| Formula | Space group | System | Functional | Remark | Result |
|---|---|---|---|---|---|
| Zn<sub>4</sub>CdS<sub>3</sub>Se<sub>2</sub> | I4mm | - | r2SCAN | - | volume 19.4 Å³/atom |
| MgVB<sub>3</sub> | Cmcm | - | r2SCAN | - | states at the Fermi level per eV per atom of its element (V 3d) 0.54; states at the Fermi level per eV per atom of its element (B 2p) 0.052 |
| Sc<sub>7</sub>BCl<sub>12</sub> (10-10) surface | R3 | - | r2SCAN | - | surface energy 0.24 J/m2 |
| ZrAgAl | P-6m2 | - | PBEsol | - | lowest optical phonon at the zone centre (negative if imaginary) 107.9 cm⁻¹ |
| Cs<sub>3</sub>Ag<sub>3</sub>Ta<sub>2</sub>S<sub>8</sub> | C2 | - | r2SCAN+rVV10 | - | nearest neighbours (Ta–S) 2.26 Å; nearest neighbours (Ag–S) 2.52 Å; nearest neighbours (Cs–S) 3.46 Å |
| zinc-blende SiGe | - | P-H pair (P<sub>Si</sub>–H<sub>i</sub>), long-range-ordered alloy | HSE06 | P_Si(+1) can rearrange into a lower defect | binding energy (positive if they attract) (P_Si(+1) + H_i(-1) → P_Si–H_i(0)) 0.43 eV |
| CsGaSe<sub>3</sub> | P2<sub>1</sub>/c | - | r2SCAN+rVV10 | - | mean Bader basin volume (Cs) 39.3 Å³; mean Bader basin volume (Ga) 13.6 Å³; mean Bader basin volume (Se) 35.2 Å³ |
| Cr<sub>2</sub>IrPt | Pmm2 | - | r2SCAN | - | Neel temperature 1030 K; mean field temperature 1460 K; Curie Weiss temperature -1520 K; magnon bandwidth 386 meV; fastest magnon speed 120 km/s; slowest magnon speed 82 km/s |